Computed values

Bi2OSe2 (space group Cmc21) / r2SCAN + SOC (remark: The undoped crystal's own electrons and holes change the coefficient by 10 μV/K or more up to 10¹⁸ per cm³ at 600 K and up to 10¹⁹ at 900 K, and the second set's often at heavier doping and lower temperature too. Those values, of which some even have their sign reversed, hang on the gap, and on giving electrons and holes the same relaxation time. r2SCAN usually makes a gap too narrow. HSE06 gives these bands a gap of 0.79 eV) / intrinsic Seebeck coefficient at 300 K -463 uV/K / intrinsic Seebeck coefficient at 600 K -225 uV/K / intrinsic Seebeck coefficient at 900 K -169 uV/K
Ba2Bi3 (space group Immm), -1% biaxial strain in the (001) plane / r2SCAN / min. optical phonon freq. at Γ (imag. as negative) 40.69 1/cm
PbAs2O6 (space group P-31m), interstitial O / r2SCAN with HSE06 band edges / ε(+1/0) − E_v 0.44 eV / E_c − ε(+1/0) 3.42 eV / ε(0/-1) − E_v 2.22 eV / E_c − ε(0/-1) 1.64 eV / ε(-1/-2) − E_v 2.30 eV / E_c − ε(-1/-2) 1.56 eV
KTl (space group Cmce) / r2SCAN shifted to the HSE06 gap + SOC / long-wavelength limit of the optical refractive index n_∞ 4.63 / ion-clamped dielectric constant 21.4 / refractive index at 589 nm 2.30 / zero-frequency electronic birefringence Δn(0) 0.701 / birefringence Δn at 589 nm 0.538 / energy at which direct absorption first reaches 1 per micrometre 0.46 eV
DyTbCs2S4 (space group P-3m1) / r2SCAN+rVV10 shifted to the HSE06 gap / long-wavelength limit of the optical refractive index n_∞ 2.18 / ion-clamped dielectric constant 4.76 / refractive index at 589 nm 2.28 / zero-frequency electronic birefringence Δn(0) 0.054 / birefringence Δn at 589 nm 0.067 / Abbe number 16
Ac3SbS6 (space group Cmc21) / r2SCAN+rVV10 / E above hull 40 meV atom⁻¹ / E_coh per atom 5.23 eV atom⁻¹ / ρ 5.60 g/cm³ / formation energy with SOC -1.950 eV atom⁻¹
h-BN (space group P63/mmc), evaluated at temperature T = 300 K / r2SCAN+rVV10 / median mean free path (MFP) of heat-conducting phonons 74 nm / median v_g (heat carriers) 11 km/s / median τ_ph (heat carriers) 6.6 ps
Mg2Pd2Zn3 (space group C2/m) / r2SCAN / free-carrier plasma frequency 6.10 eV / rms electron group velocity at E_F 9.29 ×10⁵ m/s / λ × ρ_0 13.0 ×10⁻¹⁶ Ω m² / min. plasma freq. 4.69 eV / Drude plasma energy (maximum over directions) 7.20 eV / ρ × λ (best axis) 9.89 ×10⁻¹⁶ Ω m²
K2SrOsO6 (space group Fm-3m) / r2SCAN / E_f -1.81 eV atom⁻¹
SnZnAs2 (space group R3m), evaluated at temperature T = 300 K / r2SCAN+rVV10 / κ_L ∥ a (within one 100 nm grain) 7.7 W m⁻¹ K⁻¹ / b-axis lattice thermal conductivity of a single 100 nm grain 7.7 W m⁻¹ K⁻¹ / c-axis κ_ph within one 100 nm crystallite 4.1 W m⁻¹ K⁻¹
Mn3LaRa4O12 (space group R-3m) / HSE06 / calculated VBM–CBM gap 0.27 eV
Cd2HgTe3 (space group Cc) / HSE06 + SOC / intrinsic thermopower along the most conductive direction at 600 K -441 uV/K / intrinsic thermopower along the most conductive direction at 900 K -287 uV/K / zero-doping Seebeck coefficient at 600 K in the second most conductive principal direction -438 uV/K / zero-doping Seebeck coefficient at 900 K in the second most conductive principal direction -284 uV/K / zero-doping Seebeck coefficient at 600 K in the third most conductive principal direction -436 uV/K / zero-doping Seebeck coefficient at 900 K in the third most conductive principal direction -283 uV/K
In5Ga2As3Bi4 (space group R3m) / PET-MAD-S 1.6 (machine-learned potential) (remark: metallic, and in good metals electrons carry most of the heat; the lattice part leaves out scattering by electrons, so may be too high) / min. optical phonon freq. at Γ (imag. as negative) 18.74 1/cm / mean phonon thermal conductivity κ_ph at a temperature of 300 K 3.506 W m⁻¹ K⁻¹ / κ_ph(300 K) perpendicular to the c axis 3.898 W m⁻¹ K⁻¹ / lattice thermal conductivity κ_L along c at 300 K 2.724 W m⁻¹ K⁻¹ / isotropic average of the lattice thermal conductivity tensor at 300 K in the absence of isotopic disorder 3.512 W m⁻¹ K⁻¹
Nb3Mg5N8 (space group R-3m) / r2SCAN / cell volume per atom 10.4 Å3/atom
BaB5O7F3 (space group Cmc21) / r2SCAN (remark: signs depend on the cell's orientation) / electronic term of the EO tensor element r51 0.78 pm/V / electronic term of the EO tensor element r13 0.76 pm/V / electronic term of the EO tensor element r33 -0.66 pm/V / electronic term of the EO tensor element r42 -0.33 pm/V / electronic term of the EO tensor element r23 -0.37 pm/V
Cs2KGaSb2 (space group Ibam) / r2SCAN+rVV10 / magnitude of C_Q(K) 3.83 MHz / K NQR frequency ν_NQR (highest line) 2.15 MHz / main component V_zz of the EFG tensor at Ga -0.56 ×10²¹ V/m² / asymmetry parameter of the electric field gradient at Ga 0.84 / magnitude of C_Q(Ga) 2.32 MHz / Ga NQR frequency ν_NQR (highest line) 1.29 MHz
Sn2ScY3C (space group Immm) / r2SCAN / Re(ε) at 633 nm 8.0 / imaginary part of the dielectric constant at a wavelength of 633 nm 20
Cu2GeSiHI3 (space group P3m1) / HSE06+D3 / magnetic moment 0.00 μB per atom
Ca2Sr3Ba3Na2B6N12 (space group P-1) / HSE06 / calculated minimum direct energy gap 3.40 eV / calculated band-gap energy (incl. SOC) 3.39 eV / ρ 3.85 g/cm³ / signed distance to the hull of all other phases (positive above) 11 meV atom⁻¹
Zn2AgNi (space group R-3m) / r2SCAN / Ni 3d partial density of states at the Fermi level per eV per Ni atom 0.81 / Ag 4d partial density of states at the Fermi level per eV per Ag atom 0.034 / Zn 3d partial density of states at the Fermi level per eV per Zn atom 0.007
HgNa6Cl8 (space group Fm-3m) / r2SCAN + SOC / spin splitting ΔE_VB 0.00 meV / spin-splitting coefficient α_VB 0.00 eV Å / energy separation of the spin-split conduction bands 0.00 meV / conduction-band spin-splitting coefficient α 0.00 eV Å
CsAgRhF6 (space group P312) / r2SCAN / E_f -1.98 eV atom⁻¹
ZnSe (space group R3m), (11-20) surface, 4.0 Å film / LDA / calculated direct gap E_g,dir 2.687 eV; vs experiment: bulk ZnSe (F-43m): band gap = 2.7 eV (bulk)
Ga3InSb3As (space group Pmm2), +0.75% axial strain in the [100] direction / r2SCAN / strain energy 0.416 meV atom⁻¹ / uniaxial normal stress (compression negative) 0.612 GPa